First-principles data

Task: estimate the MS0 result for antifluorite Mg2Ge.
Answer: unit cell volume 259.1 Å³ and number of atoms in the cell 12

Q: What does PET-OMAD-S (machine-learned potential) give for MgHgSe2 (magnesium mercury selenide) (P-4m2, #115)?
A: The unit cell volume is 109.6 Å³ and the number of formula units Z is 1.

Q: What does r2SCAN+rVV10 give for PtS2O8 (C2/m, #12)?
A: The unit cell volume is 277.8 Å³ and the number of atoms in the cell is 22.

Q: What does PET-MAD-S 1.6 (machine-learned potential) give for In2AlGaTe4 (indium aluminum gallium telluride) (I-42m, #121)?
A: The unit cell volume is 503.3 Å³, the number of formula units Z is 2 and the volume per atom is 31.45 Å³.

Task: estimate the rev-vdW-DF2 result for rock-salt LuS (Fm-3m).
Answer: unit cell volume (8 atoms) 152.1 Å³

Q: What does SevenNet-0 (machine-learned potential) give for the Ti-Cu-Au compound TiCu5Au4 (C2/m, #12)?
A: The unit cell volume is 297.9 Å³, the number of formula units Z is 2 and the volume per atom is 14.89 Å³.

Task: estimate the HSE12s result for ordered In0.5Ga0.5Sb (P3m1, #156).
Answer: unit cell volume 126.9 Å³ and number of atoms in the cell 4

Task: estimate the r2SCANh result for Ca2Be13N10 (calcium beryllium nitride) (C2, #5).
Answer: unit cell volume (50 atoms) 375.0 Å³ and volume per atom 7.500 Å³

Q: What does PET-OMat-S (machine-learned potential) give for NaLiO8Cl2 (Amm2, #38)?
A: The unit cell volume is 329.3 Å³ and the number of formula units Z is 2.

Task: estimate the DFT-PBEsol result for Sn2Sb2O7 (P2_1/c, #14).
Answer: unit cell volume 418.0 Å³, number of formula units Z 2 and volume per atom 19.00 Å³

Task: estimate the DFT (LDA) result for 2H-Si.
Answer: unit cell volume 79.22 Å³ and number of atoms in the cell 4

Task: estimate the SevenNet-l3i5 (machine-learned potential) result for 10H-SiC (P3m1, #156).
Answer: unit cell volume 209.9 Å³ and number of formula units Z 10

Task: estimate the rev-vdW-DF2 result for Ta2O5 (tantalum oxide) (Cmmm, #65).
Answer: unit cell volume 192.2 Å³ and number of formula units Z 2

Q: What does PET-OMAD-S (machine-learned potential) give for the Ir-Sn compound Ir3Sn4 (R-3m, #166)?
A: The unit cell volume (hexagonal axes) is 422.0 Å³, the number of formula units Z is 3 and the volume per atom is 20.10 Å³.

Task: estimate the SG4 result for Ca2AuN (Cmcm).
Answer: unit cell volume 307.8 Å³, number of atoms in the cell 16 and volume per atom 19.24 Å³

Q: What does GFN1-xTB (tight binding) give for Pt (Fm-3m)?
A: The unit cell volume (4 atoms) is 69.27 Å³.

Task: estimate the DFT-PBEsol result for Ba2SbNbO6 (C2/m, #12).
Answer: unit cell volume (Z = 2) 301.3 Å³

Q: What does AM05 give for MoSiAs (P4/nmm, #129)?
A: The unit cell volume is 91.16 Å³, the number of formula units Z is 2 and the volume per atom is 15.19 Å³.

Q: What does rev-vdW-DF2 give for WMoS2Te2 (P3m1)?
A: The unit cell volume is 127.1 Å³ and the number of atoms in the cell is 6.

Q: What does vdW-DF-C09 give for PtO2F (C2221) (remark: doubtful: it relaxed to a cell whose proportions differ from the given one's by over 8%)?
A: The unit cell volume is 187.8 Å³ and the number of atoms in the cell is 16.

Q: What does LAK give for the V-Au compound VAu (P4/nmm, #129)?
A: The unit cell volume is 65.45 Å³ and the number of atoms in the cell is 4.

Q: What does DFT (r2SCAN) give for ThZnC (thorium zinc carbide) (Cmcm, #63)?
A: The unit cell volume (12 atoms) is 212.0 Å³.

Task: estimate the MACE-MPA-0 (machine-learned potential) result for Cr3Ge (Pm-3n).
Answer: unit cell volume (8 atoms) 96.55 Å³ and volume per atom 12.07 Å³

Q: What does PET-OMat-S+D3(BJ) (machine-learned potential) give for Cs2SnZnBr6 (cesium tin zinc bromide) (I4/m, #87)?
A: The unit cell volume (Z = 2) is 684.0 Å³ and the volume per atom is 34.20 Å³.